Within PBEsol+SOC, L12 PtNi3 (No. 221) (-1.5% uniaxial strain along [110]) is found to have a density of states within about 0.2 eV of the Fermi level of 1.670 states/eV per atom, a largest spin moment on one atom of 0.630 μB and a largest orbital moment on one atom, in size of 0.089 μB.